{"formula": "O1 Sn3 Zr5", "sg": "P63/mcm, no. 193", "xc": "r2SCAN meta-GGA", "Drude plasma frequency [eV]": 2.77, "root-mean-square Fermi velocity [×10⁵ m/s]": 3.16, "λ × ρ0 [×10⁻¹⁶ Ω m²]": 24.1, "smallest intraband plasma frequency [eV]": 2.03, "plasma frequency along the direction where it is highest [eV]": 3.84, "ρλ product along the best axis [×10⁻¹⁶ Ω m²]": 14.5}
{"formula": "fluorapatite (Ca5(PO4)3F)", "xc": "r2SCAN meta-GGA", "electron polaron coupling constant α": 3.12, "polaron binding energy for electrons [meV]": 183, "conduction-band polaron mass [m_0]": 1.0, "mean longitudinal optical phonon energy [meV]": 56}
{"formula": "Pt2 S6 Ti1", "sg": "C2/m, no. 12", "xc": "r²SCAN+rVV10", "remark": "has imaginary modes", "phonon ω_min (imaginary modes negative) [cm^-1]": -170, "phonon cutoff frequency [cm^-1]": 367, "maximum longitudinal phonon frequency at the Gamma point [cm^-1]": 367}
{"formula": "Ag5 Au6", "sg": "C2/m, no. 12", "xc": "r2SCAN meta-GGA", "Drude plasma frequency [eV]": 6.61, "root-mean-square Fermi velocity [×10⁵ m/s]": 10.7, "λ × ρ0 [×10⁻¹⁶ Ω m²]": 12.5, "smallest intraband plasma frequency [eV]": 5.87, "plasma frequency along the direction where it is highest [eV]": 7.30, "ρλ product along the best axis [×10⁻¹⁶ Ω m²]": 10.3}
{"formula": "Cd1 Hg1 Mg2 Se4", "sg": "P31m, no. 157", "xc": "HSE06 hybrid DFT", "crystal density [g/cm^3]": 5.063, "average nearest-neighbor distance [Å]": 2.604, "cell parameter a [Å]": 7.435, "c lattice constant [Å]": 13.93}
{"formula": "Ge1 Ni1 Zr1 (001) surface", "sg": "Pnma, no. 62", "case": "Ni-terminated, with Ge beneath", "xc": "r2SCAN meta-GGA", "isotropic surface stress f (tensile positive) [N/m]": 1.5}
{"formula": "Au1 Sb1 Tl1", "sg": "Pna21, no. 33", "xc": "r²SCAN+rVV10", "volume per atom [Å3/atom]": 26.2}
{"formula": "Hf1 S3 Se5 Sn3", "sg": "P3m1, no. 156", "case": "uniaxially strained by +1.5% along [11-20]", "xc": "r²SCAN+D3(BJ)", "lowest zone-centre optic mode frequency (negative when imaginary) [cm^-1]": 14.32}